With PBEsol+DMFT at 600 K with a fixed double counting, we obtain for ZrTiCu [I4mm] a magnetic ions' share of the states at the poorer edge of the gap by DMFT, taken as 0 if there is no gap or a wide band sets it of 0.00 %.